Simulation summary

| compound | space group | system | functional | remark | result |
|---|---|---|---|---|---|
| CdZnTe2 | R3m | Te on Zn's site | r2SCAN+rVV10 with HSE06 band edges | - | no. of unpaired electrons for defect charge +1 1; no. of unpaired electrons for defect charge 0 0.00; no. of unpaired electrons for defect charge -1 1; no. of unpaired electrons for defect charge -2 0.00 |
| ordered CdSe0.5Te0.5 | P4/nmm | - | PET-OMat-S (machine-learned potential) | - | volume per atom 26.4 Å3/atom |
| CrTi5P6O24 | P1 | - | r2SCAN+U shifted to the HSE06 gap | - | direct absorption edge (α = 10 μm⁻¹) 1.34 eV; η_max of an ideal 0.5 μm thick solar cell (direct transitions only) 24.3 % |
| Pb4Zn2Si3O15S | P21 | - | r2SCAN | - | elastic modulus c11 101 GPa; elastic modulus c12 28.1 GPa; elastic modulus c13 39.1 GPa; elastic modulus c22 79.2 GPa; elastic modulus c23 38.3 GPa; elastic modulus c33 104 GPa |
| Ca2SeF2 | I4/mmm | - | r2SCAN | - | minimum optical phonon frequency ω_min at the Γ point (imaginary modes negative) 95.14 cm-1; average ε∞ 3.952; orientationally averaged refractive index in the long-wavelength limit 1.988; ne − no -0.224 |
| Zr4Ni2N | Fd-3m | - | r2SCAN | - | ħω_p (intraband, unscreened) 1.90 eV; lowest plasmon excitation energy 16.15 eV; solar absorptivity of the opaque material 47 %; light transmittance τv of a 10 nm layer 26 %; average interband ε₂ between 800 and 2500 nm 37 |
| L12 Rh3Ti | - | under uniaxial strain of +3% in the [111] direction | BEEF-vdW | - | minimum optical phonon frequency ω_min at the Γ point (imaginary modes negative) 137.3 cm-1 |
| SrEuGe2N4 | I-4 | - | r2SCAN | - | distance to the convex hull 37 meV atom⁻¹; cohesive energy 4.57 eV/atom; density ρ 6.44 g/cm³ |
| amorphous La2O3 | - | Gd on La's site, mean over sites | HSE06 | this method missed its lab check; a learned potential made the glass | +1 → 0 charge transition level above the valence band top, atoms fixed in the relaxed structure of charge state +1 2.37 eV; vertical (Franck–Condon) +1 → 0 transition level below the CBM 2.41 eV |
| GaAu6Hf | P4/mmm | - | PBEsol | - | compression modulus 150 GPa |
| Ga7InAs3Sb5 | Pm | neutral vacancy on the Sb sublattice (V_Sb) (site 2 of 5), vs. pure elements, 32 atoms/cell | mBEEF | doubtful: it includes the strain energy of another functional's geometry | energy of formation 2.39 eV |
| AlAuTa2 | Immm | substitutional Cu impurity at the Au site (Cu_Au), site fraction 1/9 | r2SCAN | - | average DOS within approximately ±0.4 eV of the Fermi level 0.551 states/eV per atom |